Simulation summary

Hf₂PSe₂ (space group R3̄m)
functional: r2SCAN
Tc with μ* = 0.10: 1.2 K
Tc with μ* = 0.16: 0.31 K

Y2Mn2Ge2C (space group C2/m)
functional: r2SCAN
electric field gradient V_zz at Ge: 10.6 ×10²¹ V/m²
asymmetry parameter of the electric field gradient at Ge: 0.12
Ge NQCC (absolute value): 50.4 MHz
highest-frequency Ge NQR line: 8.39 MHz
electric field gradient V_zz at C: -1.97 ×10²¹ V/m²
asymmetry parameter of the electric field gradient at C: 0.11

InGeAsS (space group P3m1)
functional: r²SCAN+rVV10
m_e* in the ab plane: 0.21 m₀
electron mass parallel to the c-axis: 0.28 m₀

SnAu₂Ca₅ (space group I4/mcm)
functional: r2SCAN
heat of formation: -0.74 eV atom⁻¹

PdRb₂CsF₅ (space group P4/mbm)
functional: HSE06
calculated electronic band gap: 4.70 eV

La₆AsSe₂S₃ (space group C2/m)
functional: r²SCAN+rVV10
real permittivity ε′ at 633 nm: -0.13
ε_2 at 633 nm: 1.9

C₁₄H₂₈N₂O₁₂Zn (space group P1̄)
functional: r²SCAN+rVV10
compression modulus: 22 GPa

CaThH4 (space group P4/mmm)
functional: r2SCAN
imaginary dielectric function ε_2 (interband only) at 3 eV: 1.7
imaginary dielectric function ε_2 (interband only) at 5 eV: 3.3

CuK₆Si₂O₈ (space group P1̄)
functional: r2SCAN
shear modulus μ: 21.0 GPa
elastic modulus (E): 54.1 GPa
Poisson's ratio (μ): 0.28
crystal density: 2.78 g/cm³
hydrostatic bulk modulus: 40.2 GPa
universal anisotropy: 0.95

monoclinic Ag₂CO₃, copper in an interstitial position (Cuᵢ)
functional: DD-RSH-CAM
(1+/1-) level relative to the valence band maximum: 2.40 eV
(1+/1-) level's depth below the conduction band minimum: 0.66 eV

VTa₂Ca₂O₈ (space group C2/c)
functional: r²SCAN+U
average volume of calcium atoms by Bader partitioning: 11.4 Å³
average volume of tantalum atoms by Bader partitioning: 9.6 Å³
average volume of vanadium atoms by Bader partitioning: 10.6 Å³
average volume of oxygen atoms by Bader partitioning: 13.4 Å³

LaTaN3 (space group Cm)
functional: r2SCAN
stiffness coefficient c11: 196 GPa
stiffness coefficient c12: 142 GPa
stiffness coefficient c13: 37.0 GPa
stiffness coefficient c22: 349 GPa
stiffness coefficient c23: 155 GPa
stiffness coefficient c33: 218 GPa

Ga₄Rh₂Sc₃ (space group C2/m)
functional: r2SCAN
spectral width of the hyperbolic regime: 0.00 eV
mean imaginary part of the interband dielectric function from 800 to 2500 nm: 27

ZrTiCo2 (space group Cmcm)
functional: r2SCAN
bulk resistivity times mean free path along the axis where the product is largest: 13.6 ×10⁻¹⁶ Ω m²
current spin polarisation P: 32 %

Ti3Ru2Pd (space group P4/mmm)
functional: r2SCAN
remark: metallic, and in good metals electrons carry most of the heat
B/G: 3.06
longitudinal wave speed c_L: 5.87 km/s
sound velocity v_T (shear mode): 2.80 km/s
average sound speed v_avg: 3.15 km/s
θ_Debye: 382 K
lower limit of lattice thermal conductivity: 1.1 W/mK

VRhO₄ (space group Pnc2)
functional: r2SCAN
electron m* (∥ a): 1.6 m₀
m_e*[010]: 1.8 m₀
electron mass parallel to the c-axis: 2.4 m₀

CoSr₂O₄ (space group P1)
functional: r²SCAN+U
heat of formation: -2.28 eV atom⁻¹

Ti₄N₅ (space group I4/m)
functional: r2SCAN
remark: metallic, and in good metals electrons carry most of the heat
electronic thermal conductivity from the Wiedemann–Franz law at 300 K: 9.6 W/mK
B/G: 1.41
longitudinal wave speed c_L: 9.86 km/s
sound velocity v_T (shear mode): 5.96 km/s
average sound speed v_avg: 6.59 km/s
θ_Debye: 905 K
lower limit of lattice thermal conductivity: 2.6 W/mK

β-MnNaO₂
functional: PBEsol+DMFT at 600 K
magnetic-ion share of the DMFT DOS at the gap edge where that share is smaller (0 if gapless or if a wide band sets the gap): 67 %

Ca6EuO(PO4)4 (space group R-3m)
functional: r2SCAN
5d-projected electron count per Eu site in the occupied bands: 0.6
Eu 5d-band center vs. VBM (occupied states): -6.90 eV
4f-projected electron count per Eu site in the occupied bands: 7.0
Eu 4f-band center vs. VBM (occupied states): -0.10 eV
3p-projected electron count per P site in the occupied bands: 1.0
P 3p-band center vs. VBM (occupied states): -8.91 eV

Pt5Si (space group C2/m)
functional: r2SCAN
stiffness coefficient c46: -9.9 GPa

TcSc₃Li₃O₈ (space group R3̄m)
functional: r2SCAN
ΔE_hull: 76 meV per atom
energy of cohesion: 5.94 eV atom⁻¹
crystal density: 3.92 g/cm³

β-Ga₁.₇₅Al₀.₂₅O₃/β-In₀.₂₅Al₀.₇₅GaO₃ heterojunction, (2̄01) orientation, at the in-plane lattice constant of β-Ga₂O₃
functional: a dielectric-dependent hybrid + SOC
remark: this method failed a lab check: barrier for holes
valence band offset ΔE_v (positive if lower in β-In0.25Al0.75GaO3): -0.093 eV

CsAs₄N₃O₆ (space group P6/mmm), +5.4% shear strain between [1-100] and [11-20]
functional: r2SCAN
calculated minimum direct band gap: 3.677 eV

Mg₂Ba₂As₂O (space group I4/mmm)
functional: HSE06
remark: without LO-TO splitting
highest optical phonon frequency at Γ: 400 cm⁻¹

MoMgF₈ (space group P2/c)
functional: HSE06+D3
net magnetic moment μ: 0.00 Bohr magnetons per atom

MnRaI₄ (space group I4₁/amd)
functional: r²SCAN+U+rVV10
electric field gradient V_zz at Ra: -1.79 ×10²¹ V/m²
asymmetry parameter of the electric field gradient at Ra: 0.00
electric field gradient V_zz at Mn: -1.28 ×10²¹ V/m²
asymmetry parameter of the electric field gradient at Mn: 0.00
Mn NQCC (absolute value): 10.2 MHz
highest-frequency Mn NQR line: 3.07 MHz

Pt₃Mg₂Ge (space group R3̄m)
functional: r2SCAN
bulk resistivity times mean free path along the axis where the product is largest: 33.9 ×10⁻¹⁶ Ω m²

Cu₃RuLa₂ (space group Cm), 99Ru Mössbauer parameters
functional: r2SCAN
Ru Mössbauer shift δ (w.r.t. Ru metal): -0.03 mm/s
Mössbauer quadrupole coupling of ruthenium: -0.62 mm/s
electric field gradient V_zz at Ru: -8.06 ×10²¹ V/m²
asymmetry parameter of the electric field gradient at Ru: 0.13

MgBaO₂ (space group P3₁21)
functional: r2SCAN
remark: signs depend on the cell's orientation
lattice-mediated part of the Pockels coefficient r11: -2.76 pm/V
lattice-mediated part of the Pockels coefficient r41: -0.09 pm/V

BiSbO4 (space group Cmmm)
functional: SG4
G_H: 59.86 GPa
Young's modulus (Voigt–Reuss–Hill average): 158.9 GPa
polycrystalline Poisson's ratio ν (Hill average): 0.328
longitudinal sound speed in the polycrystalline material: 5.526 km/s
polycrystalline shear wave velocity: 2.798 km/s

ZnN₆ (space group P2₁/c)
functional: r²SCAN+rVV10
stiffness coefficient c11: 67.4 GPa
stiffness coefficient c12: 17.1 GPa
stiffness coefficient c13: 20.7 GPa
stiffness coefficient c22: 36.3 GPa
stiffness coefficient c23: 22.8 GPa
stiffness coefficient c33: 41.1 GPa